Computed values

Q: What does PBEsol+DMFT give for Hf₅ZrVSb₂ [Amm2]?
A: The γel is 17.685 mJ/(mol K²).

Q: What does r2SCAN+rVV10 give for Sr₂IrSbN [P4/mmm]?
A: The energy above the convex hull is 76 meV atom⁻¹, the atomization energy per atom is 4.65 eV per atom, the D(EF) is 0.42 per eV per atom, the bare Sommerfeld coefficient is 4.95 mJ/(mol K²), the volumetric mass density is 6.93 g/cm^3 and the ΔHf (incl. SOC) is -0.833 eV per atom.